DFT results

AuGeAs in C2; r2SCAN; Frohlich mass (hole): 0.29 m_e; Frohlich mass (electron): 0.16 m_e